Simulation summary

1. orthorhombic C5H6ClN3O (Pnma, No. 62): r2SCAN+rVV10 shifted to the HSE06 gap long-wavelength refractive index 1.68, electronic part of the relative permittivity (εel) 2.84, refractive index at 589 nm 1.71, optical birefringence (λ → ∞) 0.313, refractive-index anisotropy at 589 nm 0.338, Abbe coefficient 38
2. tetragonal Rb2KCuF6 (I4/m, No. 87): r2SCAN shifted to the HSE06 gap long-wavelength refractive index 1.50, electronic part of the relative permittivity (εel) 2.26, refractive index at 589 nm 1.52, optical birefringence (λ → ∞) 0.001, refractive-index anisotropy at 589 nm 0.001, Abbe coefficient 34
3. monoclinic Tb2CrN4 (P2_1/m, No. 11): r2SCAN shifted to the HSE06 gap long-wavelength refractive index 2.74, electronic part of the relative permittivity (εel) 7.50, refractive index at 589 nm 2.98, optical birefringence (λ → ∞) 0.140, refractive-index anisotropy at 589 nm 0.190, optical absorption edge at 1 μm⁻¹ (direct transitions only) 2.73 eV
4. tetragonal Sr2BiNbO6 (P4mm, No. 99): r2SCAN shifted to the HSE06 gap long-wavelength refractive index 2.11, electronic part of the relative permittivity (εel) 4.46, refractive index at 589 nm 2.20, optical birefringence (λ → ∞) 0.039, refractive-index anisotropy at 589 nm 0.059, Abbe coefficient 17